DFT results

monoclinic Sb2 Te5 (space group C2/m) was studied in r²SCAN+rVV10 and r²SCAN, where its average electronic dielectric constant equals 16.24.

monoclinic Cd2 P3 Sb1 Sn2 (space group C2) was studied in r²SCAN+rVV10 and r²SCAN, where its average electronic dielectric constant equals 12.47.